Computed values

tetragonal ordered ZnSn0.5Ge0.5As2 [I-4]
functional: LDA
enthalpy of formation: -0.13 eV per atom

TaW7 [Im-3m], at 300 K
functional: r2SCAN
remark: metallic, and in good metals electrons carry most of the heat; the lattice part leaves out scattering by electrons, so may be too high
κ_e (Wiedemann–Franz, 300 K): 170 W m⁻¹ K⁻¹
lattice thermal conductivity: 110 W m⁻¹ K⁻¹
isotopically pure lattice thermal conductivity: 140 W m⁻¹ K⁻¹
lattice thermal conductivity κ_L for 100 nm grains: 45 W m⁻¹ K⁻¹
phonon thermal diffusivity D_ph: 45 mm²/s
isochoric heat capacity per unit volume: 2.44 MJ/(m³ K)
anharmonic phonon linewidth as a percentage of phonon frequency (weighted by heat capacity): 0.068

orthorhombic Ca2BN2Cl [Pnma], p-type carriers
functional: HSE06 with spin–orbit coupling
peak relaxation-time-normalized power factor at room temperature: 16 ×10¹⁰ W/(m K² s)
peak relaxation-time-normalized power factor at 600 K: 19 ×10¹⁰ W/(m K² s)
peak relaxation-time-normalized power factor at 900 K: 20 ×10¹⁰ W/(m K² s)

wurtzite CdS [P63mc], interstitial H, in the growth that favours it most
functional: r2SCAN+rVV10 with HSE06 band edges
formation energy (charge +1, Fermi level at VBM): 0.23 eV
formation energy (charge -1, Fermi level at VBM): 4.15 eV

ZrAlSe [P4/nmm]
functional: MACE-MPA-0 (machine-learned potential)
wavenumber of the lowest-lying optical phonon at the Brillouin zone centre (negative if imaginary): 87.30 cm-1

hexagonal ordered Ti2Ge0.5Si0.5C [P-6m2]
functional: r2SCAN
principal component of the electric field gradient at the carbon site: 0.17 ×10²¹ V/m²
C quadrupolar asymmetry parameter η_Q: 0.00

monoclinic Pt5Ge [C2/m]
functional: r2SCAN
bulk modulus K: 227 GPa

tetragonal AuCs4BrF2 [I4/mmm]
functional: r2SCAN+rVV10
calculated minimum direct band gap with spin-orbit coupling: 2.99 eV

Ag2SiS3 [Cc]
functional: r2SCAN
remark: signs depend on the cell's orientation
electronic contribution to the electro-optic coefficient r11: 1.19 pm/V
electronic contribution to the electro-optic coefficient r21: -1.22 pm/V
electronic contribution to the electro-optic coefficient r62: -1.33 pm/V
electronic contribution to the electro-optic coefficient r51: 0.47 pm/V
electronic contribution to the electro-optic coefficient r42: 1.13 pm/V
electronic contribution to the electro-optic coefficient r23: 1.08 pm/V

IrSbS4 [C2/m]
functional: r2SCAN+rVV10
ratio of bulk modulus to shear modulus: 1.42
speed of sound (longitudinal): 3.83 km/s
transverse wave speed c_T: 2.31 km/s
v_m: 2.55 km/s
Debye temperature (Θ_D): 276 K
theoretical minimum κ_L: 0.62 W m⁻¹ K⁻¹

tetragonal IrCo3Fe4 [P4/mmm]
functional: r2SCAN
logarithmic volume derivative of the magnetic moment: 0.35
incompressibility K: 211 GPa

tetragonal InPS4 [I-4]
functional: r2SCAN
vibrational contribution to the free energy at 50 K: 46 meV atom⁻¹
vibrational contribution to the free energy at 100 K: 42 meV atom⁻¹
vibrational contribution to the free energy at 200 K: 26 meV atom⁻¹
vibrational contribution to the free energy at 298 K: 1 meV atom⁻¹
vibrational contribution to the free energy at 600 K: -117 meV atom⁻¹
vibrational contribution to the free energy at 1000 K: -331 meV atom⁻¹

orthorhombic CdTb2S4 (211) [Pnma]
functional: r2SCAN
surface energy per unit area: 0.74 J/m²

monoclinic Np2MgK2Se6 [C2/m]
functional: r2SCAN+rVV10
normalized first moment of the occupied Se 4p projected density of states about the VBM: -1.55 eV

Li3Sr2NbN4 [Pnnm], (001) surface, ending in Li2SrN2 over Li2Sr2Nb2N4
functional: r2SCAN
bulk CBM minus lowest unoccupied surface-state energy: 1.39 eV
isotropic part of the surface stress tensor (positive for tension): 0.4 N/m

monoclinic MoW4Nb [C2/m], -3% [010] uniaxial strain
functional: vdW-DF2
calculated band gap E_g: 0.00 eV